## Ga4SiO8 in C2/m, +1.5% biaxial strain in the (001) plane
r²SCAN results
frequency of the lowest Γ-point optical mode (negative values denote imaginary frequencies): 107.2 cm-1
orientationally averaged electronic relative permittivity ε<sub>r</sub>,∞: 3.501
mean long-wavelength refractive index: 1.871

## K<sub>2</sub>Sr<sub>2</sub>Si<sub>2</sub>O<sub>7</sub> in P-31m, (10-10) surface
r²SCAN results
γ<sub>surf</sub>: 0.8 J m-2

## Rh<sub>2</sub>Pt<sub>9</sub>Ag in P4/mmm
r²SCAN+SOC results
magnetic anisotropy energy density: 0.95 MJ/m³

## La<sub>5</sub>Se<sub>4</sub>I in R-3m
r²SCAN results
magnetization M: 0.0 μB/atom

## Ta<sub>3</sub>Nb<sub>4</sub>Zn in P4/mmm
r²SCAN results
electronic density of states N(E<sub>F</sub>) with SO coupling: 1.14 per eV per atom
binding energy per atom relative to free atoms (SOC included): 6.19 eV atom⁻¹

## R-3m BaTiF6(01-12) on F-43m InP(110)
r²SCAN+rVV10 results
interfacial work of separation: 0.368 J m-2
shortest interfacial contact distance: 2.27 Å
interface dipole potential: -0.627 eV

## RbAuPaTe<sub>3</sub> in Cmcm
r²SCAN+rVV10 shifted to the HSE06 gap results
computed optical absorption onset relative to E<sub>g</sub>: 0.10 eV
absorption threshold for vertical transitions at α = 10 μm⁻¹: 2.89 eV
α<sub>direct</sub> at λ = 589 nm: 1.7 per μm
photovoltaic efficiency limit of a 0.5 μm film from direct optical transitions: 20.9 %

## Ca<sub>6</sub>HfO<sub>8</sub> in Fm-3m, CB electrons
HSE06+SOC results
thermoelectric power at 600 K and a carrier density of 1e+18 cm⁻³: -642 uV/K
thermoelectric power at 600 K and a carrier density of 1e+19 cm⁻³: -444 uV/K
thermoelectric power at 600 K and a carrier density of 1e+20 cm⁻³: -252 uV/K
thermoelectric power at 600 K and a carrier density of 1e+21 cm⁻³: -92 uV/K